DFT results

With r²SCAN, we obtain for a pair of Hf_S and S_Hf antisite defects in Hf$_{2}$S (dihafnium sulfide) (P6$_{3}$/mmc) (charge: 0) a close anti-site pair energy of 7.66 eV.

Calculations on a pair of Be_Zn and Zn_Be antisite defects in ZnBe$_{2}$Se$_{3}$ (Cc) (charge: 0) with r²SCAN yield a close anti-site pair energy of 0.07 eV.

Calculations on Ba and Nb on each other's sites in Ba2Nb15O32 (R-3) (charge: 0) with r²SCAN (remark: ends as another defect, in which an exchanged atom lies far from the site that it was given) yield a close anti-site pair energy of 5.55 eV.

With r²SCAN+U, we obtain for a pair of Sr_Y and Y_Sr antisite defects in Sr$_{6}$YCr(BO$_{3}$)$_{6}$ (R$\bar{3}$) (charge: 0) a close anti-site pair energy of 0.86 eV.